compound, symmetry, theory, electronic mean free path ℓ at T = 300 K calculated with r²SCAN [nm]
BaCu9Zn4, I4/mcm, "phonons alone in r²SCAN, at 300 K", 9.0
Ho2Hg3Pb3, Pmmm, "phonons alone in r²SCAN, at 300 K", 4.9